orthorhombic MgYO [#64]
functional: r²SCAN
unit cell volume (24 atoms): 504.0 Å³
volume per atom: 21.00 Å³

cubic Ag3PS4 [#215]
functional: PET-OMAD-S (machine-learned potential)
unit cell volume (Z = 1): 167.1 Å³
volume per atom: 20.89 Å³

tetragonal Co6NbTi [#123]
functional: GGA-PBEsol
volume of the conventional unit cell: 89.70 Å³
number of formula units Z: 1

monoclinic Cd3ZnS2Se2 [#8]
functional: HSE
volume of the unit cell: 411.1 Å³
number of atoms in the cell: 16

trigonal Pt2HfS2Se4 [#164]
functional: r2SCAN+D3(BJ)
unit cell volume (Z = 1): 197.7 Å³
volume per atom: 21.97 Å³

orthorhombic ZnSO4 [#63]
functional: r2SCAN+rVV10
volume of the unit cell: 261.1 Å³
number of formula units Z: 4

MgZn3SSe2Te [Pm]
functional: optB86b-vdW
conventional cell volume: 195.7 Å³
number of formula units Z: 1

CaIr2SiSn [I4mm]
functional: GGA-PBEsol
unit cell volume (10 atoms): 187.2 Å³

orthorhombic ScSrBa2 [#47]
functional: PET-MAD-S 1.6 (machine-learned potential)
unit cell volume (4 atoms): 188.2 Å³
volume per atom: 47.06 Å³

trigonal Ti2Ta2CN [#164]
functional: PET-MAD-S 1.6 (machine-learned potential)
unit cell volume (6 atoms): 78.79 Å³
volume per atom: 13.13 Å³

orthorhombic Al6AgNiRu2 [#38]
functional: PET-OMat-S (machine-learned potential)
unit cell volume (Z = 2): 283.0 Å³

trigonal Co9MnZrLu5Si2 [#156]
functional: r²SCAN
unit-cell volume: 263.5 Å³
number of atoms in the cell: 18

tetragonal ordered Mg0.75Zn0.25O [#123]
functional: r²SCAN
cell volume: 75.05 Å³
number of atoms in the cell: 8
volume per atom: 9.381 Å³

tetragonal AlCo2Si [#123]
functional: r²SCAN
cell volume V (Z = 1): 43.28 Å³

trigonal SrSi2 [#164]
functional: GGA-PBEsol
unit-cell volume: 68.17 Å³
number of atoms in the cell: 3

tetragonal PbMg2GeSb4 [#82]
functional: MACE-MPA-0 (machine-learned potential)
unit cell volume: 551.5 Å³
number of atoms in the cell: 16
volume per atom: 34.47 Å³